First-principles data

A15 trimolybdenum silicide by LAK (remark: doubtful) → DOS near E_F (about ±0.2 eV) 0.430 states/eV per atom